First-principles data

* KSbF6 (R-3): hybrid DFT (HSE06) unit cell volume (hexagonal axes) 391.9 Å³, number of formula units Z 3